Simulation summary

According to DFT (r2SCAN), LaF3 [P63/mmc, No. 194] has a Fröhlich polaron constant α of conduction electrons of 22.3, an αh of 7.18 and a mean LO phonon frequency ωLO of 50 meV.